Computed values

r²SCAN + spin-orbit coupling predicts that InAl2N3 [Cc, No. 9] has a spin splitting of the valence band of 5 meV and a spin splitting ΔCB of 0.00 meV.
r²SCAN gives Hf on Al's site next to interstitial N in wurtzite AlN [P63mc] a pairing energy ((Hf_Al-N_i)^{+2} from Hf_Al^{+1} + N_i^{+1}, positive = bound) of -0.66 eV, a pairing energy ((Hf_Al-N_i)^{+1} from Hf_Al^{+1} + N_i^{0}, positive = bound) of 0.79 eV, a pairing energy ((Hf_Al-N_i)^{0} from Hf_Al^{+1} + N_i^{-1}, positive = bound) of 1.62 eV and a pairing energy ((Hf_Al-N_i)^{-2} from Hf_Al^{+1} + N_i^{-3}, positive = bound) of 2.93 eV.
r²SCAN+U+rVV10 gives CrSbI6 [C2, No. 5] a nearest-neighbour bond length d(Cr–I) of 2.75 Å and a nearest-neighbour bond length d(Sb–I) of 3.00 Å.
r²SCAN gives a (100)-oriented surface of NbVO5 [Pnma, No. 62] a surface IP of 8.55 eV.